First-principles data

With DFT (r2SCAN), we obtain for ilmenite-type CaSnO3 a conventional cell volume (hexagonal axes, 30 atoms) of 404.1 Å³.
With DFT (r2SCAN), we obtain for MgScNO in Pbcm a volume of the conventional unit cell of 197.3 Å³ and a number of formula units Z of 4.
Calculations on α′-FeCo with MACE-MPA-0 (machine-learned potential) yield a unit cell volume of 23.32 Å³ and a number of formula units Z of 1.
Calculations on MgAu5As in P4/mmm, #123 with DFT (PBEsol) yield a cell volume V of 126.9 Å³, a number of formula units Z of 1 and a volume per atom of 18.13 Å³.
With hybrid DFT (HSE06), we obtain for CuP2 in P21/c a conventional cell volume of 194.4 Å³ and a number of atoms in the cell of 12.
With SevenNet-l3i5 (machine-learned potential), we obtain for Ti4MoCu3 in P4/mmm a conventional cell volume of 119.9 Å³ and a number of formula units Z of 1.
Calculations on Ag16ZnBe7Si8Te32 in I-4, #82 with HSEsol yield a unit cell volume of 3498 Å³, a number of formula units Z of 2 and a volume per atom of 27.33 Å³.
Calculations on Cs3HoNb2O8 in P-3m1, #164 with DFT (r2SCAN) yield a conventional cell volume of 286.2 Å³, a number of atoms in the cell of 14 and a volume per atom of 20.44 Å³.
With DFT (PBEsol), we obtain for TaNbC2 in P-6m2 a unit cell volume (4 atoms) of 43.83 Å³.
Calculations on ScTiSb in P4/nmm, #129 with DFT (r2SCAN) yield a cell volume V of 125.9 Å³ and a number of atoms in the cell of 6.
Calculations on Rb2Se5 in P212121, #19 with PET-OMat-S (machine-learned potential) yield a volume of the unit cell (28 atoms) of 1020 Å³.
With HSE06+D3, we obtain for Ag2HgSiTeS3 in Cm, #8 a cell volume V (16 atoms) of 371.2 Å³.
With hybrid DFT (HSE06), we obtain for Cu2LaSbO2SSe in Imm2, #44 a volume of the unit cell of 534.5 Å³ and a number of atoms in the cell of 32.
Calculations on ThFeAsN in P4/nmm, #129 with DFT (r2SCAN) yield a unit cell volume (Z = 2) of 145.0 Å³.
Calculations on ZnAsP in R3m, #160 with DFT (PBEsol) yield a volume of the unit cell (hexagonal axes) of 154.2 Å³ and a number of formula units Z of 3.
Calculations on NiAu7 in Fm-3m with DFT (r2SCAN) yield a volume of the conventional unit cell of 535.0 Å³ and a number of formula units Z of 4.